Calculations on a selenium vacancy (V_Se) in příbramite (CuSbSe₂) (4c (0.12, 0.25, 0.32)) with HSE06 hybrid DFT (remark: further charges may be stable) yield a (+2/0) transition level above the valence band of 0.48 eV and a (+2/0) transition level below the conduction band of 0.73 eV.

Calculations on Zr on La's site in La2MgTiO6 (P21/c) with DD-RSH-CAM (remark: further charges may be stable) yield a (+1/0) donor level above the valence band of 4.28 eV and a (+1/0) donor level below the conduction band of 1.96 eV.

With HSE06 hybrid DFT, we obtain for Al on Hf's site next to F on O's site in HfO2 (Pca21) (remark: the host may rearrange around Al_Hf–F_O(+2)) a (+2/+1) double donor level above the valence band of 0.35 eV and a (+2/+1) double donor level below the conduction band of 5.73 eV.

Calculations on lithium on the cadmium site (Li_Cd) in ordered CdSe₀.₂₅S₀.₇₅ (R3m, rhombohedral) (Wyck. 3a, frac. coords. 0 0 0.75) with HSE06 hybrid DFT (remark: further charges may be stable) yield a (+1/-1) transition level above the valence band of 0.14 eV and a (+1/-1) transition level below the conduction band of 1.58 eV.